Computed values

[r2SCAN meta-GGA] MnFe4Ga [P3m1]: D_calc = 7.92 g/cc, energy of cohesion = 4.17 eV per atom, electronic density of states at the Fermi level N(E_F) = 0.644 per eV per atom
[r²SCAN+U] MoO3 [I23]: ΔE_f = -1.90 eV per atom; vs measured: MoO3 (orthorhombic MoO3 type, Pnma): formation enthalpy -180.3 kcal/mol (298 K)
[r²SCAN+rVV10 shifted to the HSE06 gap] CsLiSrCl4 [P21/m]: long-wavelength refractive index = 1.65, electronic dielectric constant = 2.73, n(589 nm) = 1.67, zero-frequency electronic birefringence Δn(0) = 0.020, Δn(589 nm) = 0.021, Abbe number V_d = 49
[r²SCANh] orthorhombic GeSe: ΔE_f = -0.20 eV per atom; vs measured: formation enthalpy -50.3 kJ/mol (298.15 K)